Computed values

At the r2SCAN meta-GGA level, CoSc<sub>4</sub> (I4<sub>1</sub>/amd, No. 141) shows an elastic constant (C11) of 107 GPa, an elastic constant (C12) of 45.8 GPa, an elastic constant (C13) of 41.7 GPa, an elastic constant (C33) of 104 GPa, an elastic constant (C44) of 24.3 GPa and an elastic constant (C66) of 22.6 GPa.